Calculated properties

crystal; space group; case; functional; remark; result
Ca3LaP2N; Immm; electrons; HSE06 with spin–orbit coupling; -; "largest ratio of power factor to scattering time at 300 K 4.1 ×10¹⁰ W/(m K² s); largest ratio of power factor to scattering time at 600 K 14 ×10¹⁰ W/(m K² s); largest ratio of power factor to scattering time at 900 K 28 ×10¹⁰ W/(m K² s)"
(NH4)2NaCrF6; Fm-3m; -; r2SCAN+U; -; paramagnetic Curie temperature θ_p -0.96 K
AtBiCa2; #166; -; r2SCAN+rVV10 shifted to the HSE06 gap; -; "n(E ⊥ c) at 589 nm 3.44; index of refraction for c-polarized light (589 nm) 3.33"
FeP4Si4; #1; -; hybrid DFT (HSE06); -; "lattice thermal conductivity (LTC) along the highest-LTC direction, HSE06-BTE, 300 K 53.79 W/(m·K); HSE06 gain in phonon thermal conductivity at 300 K on removing isotope scattering 1.7 %"
Cd3TeSe2; Fdd2; at 300 K; r2SCAN+rVV10; -; "ω at 50% κ_ph accumulation 21 cm-1; ω at 90% κ_ph accumulation 61 cm-1"
Ag3Ba2CaSb4; #115; -; r2SCAN+rVV10; -; N(E_F) including spin-orbit coupling 0.12 per eV per atom
AlInPd2; #123; -; DFT (r2SCAN); -; "real part of the dielectric function at 633 nm -2.0; imaginary part of the dielectric constant at a wavelength of 633 nm 7.8"
monoclinic zinc tungsten oxide; -; Cr_{Zn} center; r2SCAN with HSE06 band edges; further charges may be stable; "zero-phonon energy for electron capture at a centre of charge +2 3.13 eV; relaxation energy for electron capture in charge state +2 0.84 eV; average phonon energy ⟨ħω⟩ for electron trapping at a defect of charge +2 76 meV; lower-bound estimate of the Huang–Rhys parameter S for electron trapping in charge state +2 11.1; classical barrier for nonradiative electron capture in the +2 charge state 1.56 eV; PL peak position for radiative electron capture by the +2 charge state 2.29 eV"
BiGeO6Sb; #149; -; r2SCAN shifted to the HSE06 gap with spin–orbit coupling; -; "photon energy hν at the 1 per micron onset of direct absorption 3.57 eV; calculated E_onset − E_g 0.34 eV; photon energy hν at the 10 per micron onset of direct absorption 3.97 eV; linear absorption coefficient (direct transitions, 589 nm) 0.00 per μm; photovoltaic efficiency limit of a 0.5 μm film from direct optical transitions 0.8 %"
La4Si4Ti3Zr; #121; -; vdW-DF2; -; electronic density of states near the Fermi level (within about 0.4 eV) 1.248 states/eV per atom
F8Hg2K; #12; -; r2SCAN+rVV10; -; "valence band DOS mass 12 m_0; N_V (300 K) 1.1e+21 per cm³; VB1–VB2 splitting in the spin channel of the VBM 1.27 eV"
CCoCuLa2; #123; -; DFT (r2SCAN); -; "shear modulus of elasticity 38.6 GPa; Young's modulus E 101 GPa; Poisson's ratio (μ) 0.30; mass per unit volume 6.68 g cm⁻³; B 84.1 GPa; universal anisotropy index A^U 2.6"